DFT results

- monoclinic lithium lanthanum oxide (LiLaO$_{2}$) (space group P2$_{1}$/c): r2SCAN lattice contribution to the thermal conductivity at 300 K (directional average, single isotope per element, r2SCAN + BTE) 2.63 W/(m·K), four-phonon scattering fraction for heat-carrying modes at 300 K from the Boltzmann transport equation with r2SCAN 10 %